First-principles data

At the DFT-r2SCAN level, Tb(HCO2)3 (terbium formate) (R3m) shows an excess energy of the non-polar reference phase over the polar crystal of 1081 meV atom⁻¹.
According to r2SCAN+rVV10, Cd2 Hg1 Se1 Te2 (Cmc21) has an excess energy of the non-polar reference phase over the polar crystal of 124 meV atom⁻¹.